First-principles data

| crystal | space group | method | cell volume (Z = 1) [Å³] | volume per atom [Å³] |
|---|---|---|---|---|
| Co₃MoRu₃Ta | P-4m2, No. 115 | PET-OMat-S (machine-learned potential) | 105.8 | 13.22 |